Calculated properties

At the HSE06 level, CsKTi2O12I2 (C2) shows a unit cell dimension a of 13.89 Å, a unit-cell parameter b of 8.948 Å, a c lattice constant of 5.163 Å, a density of 3.969 g/cm³, an average nearest-neighbor distance of 1.996 Å and an angle β between the conventional lattice vectors a and c of 111.5 °.
According to r2SCAN, Gd$_3$InO$_6$ (R-3) has a (s$_{11}$ + s$_{12}$) at T = 0 K of 5.40 1/TPa, a 0 K compliance matrix element S$_{13}$ of -3.42 1/TPa and a 0 K compliance matrix element S$_{33}$ of 9.87 1/TPa.
At the HSE06 + SOC level, free carriers (electrons) in AgCuAl$_2$Te$_4$ (I-42m) shows a thermoelectric power at 300 K and a carrier density of 1e+18 cm⁻³ of -290 μV/K, a thermoelectric power at 300 K and a carrier density of 1e+19 cm⁻³ of -151 μV/K and a thermoelectric power at 300 K and a carrier density of 1e+20 cm⁻³ of -67 μV/K.
At the r2SCAN+rVV10 level, PbIn$_2$Br$_4$ (C2/m) shows a NN Pb–Br separation of 3.02 Å and a NN In–Br separation of 3.16 Å.